We ran GGA-PBEsol on Ag7 Li1 [Fm-3m] and found that its lowest optical phonon at the zone centre (negative if imaginary) is 66.10 cm⁻¹, its electron-phonon coupling constant λ is 0.151 and its electrons' mean free path at 300 K is 34.30 nm. When Ti2CuAl [I4/mmm] is calculated with PET-MAD-S 1.6 (machine-learned potential), the lowest optical phonon at the zone centre (negative if imaginary) is 157.2 cm⁻¹. We ran SevenNet-0 (machine-learned potential) on Hf1 N1 W1 [P3m1] and found that its lowest optical phonon at the zone centre (negative if imaginary) is 86.15 cm⁻¹. We ran BLYP on Li3PbGaTe4 [P-43m] and found that its lowest optical phonon at the zone centre (negative if imaginary) is 14.05 cm⁻¹.